First-principles data

bixbyite In2O3 in Ia-3, In vacancy
functional: r²SCAN
metastable transition level above valence band (0/-1): 1.32 eV
metastable transition level above valence band (-1/-2): 1.36 eV
metastable transition level above valence band (-2/-3): 1.23 eV